DFT results

At the r²SCAN+DMFT at 600 K with a fixed double counting level, Ho1 Si1 Ti1 in No. 129 (remark: 4f levels left out) shows a magnetic ions' share of the states at the poorer edge of the gap by DMFT, taken as 0 if there is no gap or a wide band sets it of 0.00 %.

At the r²SCAN+DMFT at 600 K with a fixed double counting level, B3 Ru2 in No. 194 shows a magnetic ions' share of the states at the poorer edge of the gap by DMFT, taken as 0 if there is no gap or a wide band sets it of 0.00 %.

At the PBEsol+DMFT at 600 K with a fixed double counting level, Hf6MnCo9Si2 in P-3m1 (double counting: fixed, bands: pbesol, kelvin: 600) shows a magnetic ions' share of the states at the poorer edge of the gap by DMFT, taken as 0 if there is no gap or a wide band sets it of 0.00 %.

According to PBEsol+DMFT at 600 K with a fixed double counting, Co2 Ni1 in No. 164 (double counting: fixed, kelvin: 600) has a magnetic ions' share of the states at the poorer edge of the gap by DMFT, taken as 0 if there is no gap or a wide band sets it of 0.00 %.

According to PBEsol+DMFT at 600 K with a fixed double counting, Fe3TiN4 in I-42m (double counting: fixed, bands: pbesol, kelvin: 600) has a magnetic ions' share of the states at the poorer edge of the gap by DMFT, taken as 0 if there is no gap or a wide band sets it of 0.00 %.

According to PBEsol+DMFT at 600 K, CrNb12O10 in P4/mmm (double counting: following, bands: pbesol, kelvin: 600) has a magnetic ions' share of the states at the poorer edge of the gap by DMFT, taken as 0 if there is no gap or a wide band sets it of 0.00 %.

At the r²SCAN+DMFT at 600 K with a fixed double counting level, B4 Cr1 Mo1 in No. 156 (double counting: fixed, bands: r2scan, kelvin: 600) shows a magnetic ions' share of the states at the poorer edge of the gap by DMFT, taken as 0 if there is no gap or a wide band sets it of 0.00 %.

At the r²SCAN+DMFT at 600 K with a fixed double counting level, Ti3Ta3Mn6Ge5Si in Amm2 shows a magnetic ions' share of the states at the poorer edge of the gap by DMFT, taken as 0 if there is no gap or a wide band sets it of 0.00 %.

According to PBEsol+DMFT at 600 K with a fixed double counting, Co1 Mn3 Sc2 in No. 194 (double counting: fixed, bands: pbesol, kelvin: 600) has a magnetic ions' share of the states at the poorer edge of the gap by DMFT, taken as 0 if there is no gap or a wide band sets it of 0.00 %.

At the r²SCAN+DMFT at 600 K with a fixed double counting level, orthorhombic MoGe2 shows a magnetic ions' share of the states at the poorer edge of the gap by DMFT, taken as 0 if there is no gap or a wide band sets it of 0.00 %.

According to PBEsol+DMFT at 600 K with a fixed double counting, Mg1 Mn2 O6 Sn1 in No. 146 (double counting: fixed, bands: pbesol, kelvin: 600) has a magnetic ions' share of the states at the poorer edge of the gap by DMFT, taken as 0 if there is no gap or a wide band sets it of 13 %.

According to PBEsol+DMFT at 600 K with a fixed double counting, Co6 Ni1 Pt1 in No. 187 (double counting: fixed, bands: pbesol, kelvin: 600) has a magnetic ions' share of the states at the poorer edge of the gap by DMFT, taken as 0 if there is no gap or a wide band sets it of 0.00 % and a mean lasting moment of the Co atoms by DMFT of 0.89 μB.

According to r²SCAN+DMFT at 600 K with a fixed double counting, Mn3 Ni5 in No. 65 has a magnetic ions' share of the states at the poorer edge of the gap by DMFT, taken as 0 if there is no gap or a wide band sets it of 0.00 %.

At the PBEsol+DMFT at 600 K level, Al1 Ca2 Fe1 O3 P1 in No. 129 (double counting: following, kelvin: 600) shows a magnetic ions' share of the states at the poorer edge of the gap by DMFT, taken as 0 if there is no gap or a wide band sets it of 0.00 %.

At the PBEsol+DMFT at 600 K with a fixed double counting level, Zr2Mn3Be14 in R-3m (double counting: fixed, kelvin: 600) shows a magnetic ions' share of the states at the poorer edge of the gap by DMFT, taken as 0 if there is no gap or a wide band sets it of 0.00 % and a mean lasting moment of the Mn atoms by DMFT of 0.90 μB.

At the r²SCAN+DMFT at 600 K level, Li2 Mo3 N6 V1 in No. 193 (double counting: following, bands: r2scan, kelvin: 600) shows a magnetic ions' share of the states at the poorer edge of the gap by DMFT, taken as 0 if there is no gap or a wide band sets it of 0.00 %.